At the PBEsol+DMFT level, MoIr<sub>5</sub> [Amm2] shows a γ<sub>el</sub> of 10.818 mJ/(mol K²). At the PBEsol+DMFT level, La<sub>6</sub>Co<sub>2</sub>Pd [P-31m] (ordered, space group P-31m, 67% unlike pairs) shows a γ<sub>el</sub> of 19.908 mJ/(mol K²). At the r2SCAN level, La12Ir6In [Im-3] shows a ΔE<sub>hull</sub> of 63 meV per atom, a cohesive energy of 5.50 eV per atom, an electronic DOS g(E<sub>F</sub>) of 0.77 per eV per atom, a bare electronic specific heat coefficient γ of 34.4 mJ/(mol K²), a ρ of 8.55 g/cm^3 and a formation energy per atom including spin-orbit coupling of -0.622 eV per atom. At the r2SCAN level, rock-salt AmS shows a ΔE<sub>hull</sub> of 0.0 meV per atom, a cohesive energy of 4.88 eV per atom, an electronic DOS g(E<sub>F</sub>) of 0.33 per eV per atom, a bare electronic specific heat coefficient γ of 1.56 mJ/(mol K²), a ρ of 9.42 g/cm^3 and a formation energy per atom including spin-orbit coupling of -2.233 eV per atom.